DFT results

compound & symmetry & system & theory & specific surface energy [J/m2] \\
\hline
AlZn2CuSe4 & I-4 & (1 0 3)-oriented surface & DFT (r2SCAN) & 0.6 \\
Al2Te2S & Cc & (1 3 0)-oriented surface & r2SCAN+rVV10 & 0.6 \\